Calculated properties

Formula	Space group	Functional	Result
triclinic C22H18CuN2O18Yb2	P-1, triclinic	r2SCAN+rVV10	field gradient Vzz (N) -5.64 ×10²¹ V/m²; field gradient's asymmetry (N) 0.08; quadrupole coupling size (N) 2.79 MHz; highest NQR line (N) 2.14 MHz; field gradient Vzz (Cu) -9.12 ×10²¹ V/m²; field gradient's asymmetry (Cu) 0.49
Ti3VZn4	Pmmm	r2SCAN meta-GGA	field gradient Vzz (V) 1.12 ×10²¹ V/m²; field gradient's asymmetry (V) 0.15; quadrupole coupling size (V) 1.40 MHz; highest NQR line (V) 0.300 MHz
monoclinic Na2SrMnBr8	P2/m, monoclinic	r2SCAN+U+rVV10	field gradient Vzz (Na) 0.38 ×10²¹ V/m²; field gradient's asymmetry (Na) 0.63; quadrupole coupling size (Na) 0.949 MHz; highest NQR line (Na) 0.505 MHz; field gradient Vzz (Sr) 5.52 ×10²¹ V/m²; field gradient's asymmetry (Sr) 0.30
monoclinic AuV2O6	C2/c, monoclinic	r2SCAN+U	field gradient Vzz (V) -1.52 ×10²¹ V/m²; field gradient's asymmetry (V) 0.99; quadrupole coupling size (V) 1.91 MHz; highest NQR line (V) 0.365 MHz
rhombohedral CsRhTe2	R-3m, rhombohedral	r2SCAN+rVV10	field gradient Vzz (Te) -10.2 ×10²¹ V/m²; field gradient's asymmetry (Te) 0.00
Y2MnPdO6	P21/c	r2SCAN+U	field gradient Vzz (Y) -8.31 ×10²¹ V/m²; field gradient's asymmetry (Y) 0.62; field gradient Vzz (Mn) 1.25 ×10²¹ V/m²; field gradient's asymmetry (Mn) 0.44; quadrupole coupling size (Mn) 9.95 MHz; highest NQR line (Mn) 2.88 MHz
orthorhombic CaYbInSe4	Pnma, orthorhombic	r2SCAN+rVV10	field gradient Vzz (Ca) 0.22 ×10²¹ V/m²; field gradient's asymmetry (Ca) 0.75; quadrupole coupling size (Ca) 0.213 MHz; highest NQR line (Ca) 0.043 MHz; field gradient Vzz (In) 4.24 ×10²¹ V/m²; field gradient's asymmetry (In) 0.69
tetragonal TiPd2Ag	P4/mmm, tetragonal	r2SCAN meta-GGA	field gradient Vzz (Ti) 2.75 ×10²¹ V/m²; field gradient's asymmetry (Ti) 0.00; quadrupole coupling size (Ti) 16.4 MHz; highest NQR line (Ti) 3.52 MHz; field gradient Vzz (Pd) -5.04 ×10²¹ V/m²; field gradient's asymmetry (Pd) 0.00
CsAgZnS2	Cmme	r2SCAN+rVV10	field gradient Vzz (Cs) 2.24 ×10²¹ V/m²; field gradient's asymmetry (Cs) 0.68; quadrupole coupling size (Cs) 0.186 MHz; highest NQR line (Cs) 0.038 MHz; field gradient Vzz (Ag) -22.8 ×10²¹ V/m²; field gradient's asymmetry (Ag) 0.36
orthorhombic La2Zn3Ge4	Cmce, orthorhombic	r2SCAN meta-GGA	field gradient Vzz (La) 1.97 ×10²¹ V/m²; field gradient's asymmetry (La) 0.36; quadrupole coupling size (La) 9.80 MHz; highest NQR line (La) 2.07 MHz
monoclinic BaAg2SiTeSe3	Cm, monoclinic	r2SCAN+rVV10	field gradient Vzz (Si) 0.85 ×10²¹ V/m²; field gradient's asymmetry (Si) 0.74; field gradient Vzz (Te) 36.6 ×10²¹ V/m²; field gradient's asymmetry (Te) 0.74
monoclinic Sr2Ni3Zn2	C2/m, monoclinic	r2SCAN meta-GGA	field gradient Vzz (Sr) -4.70 ×10²¹ V/m²; field gradient's asymmetry (Sr) 0.40; quadrupole coupling size (Sr) 34.7 MHz; highest NQR line (Sr) 5.70 MHz; field gradient Vzz (Zn) -7.50 ×10²¹ V/m²; field gradient's asymmetry (Zn) 0.81